DFT results

With PET-OMat-S (machine-learned potential), we obtain for ordered Si$_{0.25}$Ge$_{0.75}$ in P-4m2, tetragonal a volume of the conventional unit cell of 91.48 Å³ and a number of atoms in the cell of 4.
With r2SCAN, we obtain for FeCo$_2$Sn$_3$ in Pmma, orthorhombic a volume of the conventional unit cell of 210.2 Å³ and a number of atoms in the cell of 12.
With PET-MAD-S 1.6 (machine-learned potential), we obtain for IrPTe in P2$_1$/c, monoclinic a volume of the conventional unit cell of 232.4 Å³ and a number of formula units Z of 4.
Calculations on InGa$_4$P$_2$As$_3$ in I-4m2, tetragonal with MACE-MPA-0 (machine-learned potential) yield a volume of the conventional unit cell of 474.1 Å³ and a number of formula units Z of 2.
With vdW-DF3-opt1, we obtain for Sr$_3$MoO$_6$ in C2/m, monoclinic a volume of the conventional unit cell (Z = 2) of 292.2 Å³ and a volume per atom of 14.61 Å³.
With SCAN+rVV10, we obtain for MgHgZnTe$_3$ in Imm2, orthorhombic a volume of the conventional unit cell (Z = 2) of 379.1 Å³.
With MS1, we obtain for K$_2$PdH$_6$ in Fm-3m, cubic a volume of the conventional unit cell of 550.5 Å³, a number of atoms in the cell of 36 and a volume per atom of 15.29 Å³.
With PBEsol, we obtain for HfFeCoNi in P4mm a volume of the conventional unit cell (Z = 1) of 52.07 Å³.
With r²SCAN+rVV10, we obtain for Cs$_2$KRhCl$_6$ in Fm-3m, cubic a volume of the conventional unit cell (40 atoms) of 1168 Å³.
With r2SCAN, we obtain for CaPt$_6$B$_3$ in P3m1, trigonal a volume of the conventional unit cell of 314.0 Å³ and a number of formula units Z of 2.
Calculations on CdSbS$_2$Br in C2/m, monoclinic with MACE-MPA-0 (machine-learned potential) yield a volume of the conventional unit cell of 528.2 Å³, a number of formula units Z of 4 and a volume per atom of 26.41 Å³.
Calculations on Pb$_2$PtSn$_3$O$_{12}$ in Cmmm, orthorhombic with r²SCAN+rVV10 yield a volume of the conventional unit cell (Z = 2) of 447.1 Å³.
With r2SCAN, we obtain for HfCo$_3$Zn$_2$ in P4/mmm, tetragonal (remark: doubtful) a volume of the conventional unit cell of 79.32 Å³ and a number of atoms in the cell of 6.
Calculations on YHg in Pm-3m, cubic with PBEsol yield a volume of the conventional unit cell (Z = 1) of 49.29 Å³ and a volume per atom of 24.64 Å³.
Calculations on ZrSiO$_4$ (zirconium silicate) in F-43m, cubic with optB88-vdW yield a volume of the conventional unit cell (24 atoms) of 573.7 Å³.
Calculations on RaIn$_4$Se$_7$ in P3$_1$, trigonal with r2SCAN yield a volume of the conventional unit cell of 1152 Å³, a number of formula units Z of 3 and a volume per atom of 32.01 Å³.